We ran r2SCAN+U on Ba₃NbV₂O₉ in Cm, no. 8 and found that its Curie–Weiss temperature is 51 K.
When CsFeI3 in C2/c is calculated with r2SCAN+U+rVV10, the Curie–Weiss temperature is -51 K.
When CsRe(PO₄)₂ in P3̄, no. 147 is calculated with DFT (r2SCAN), the Curie–Weiss temperature is -5.5 K.
We ran DFT (r2SCAN) on Y₂CoNiC in P4/mmm, no. 123 and found that its Curie–Weiss temperature is -47 K.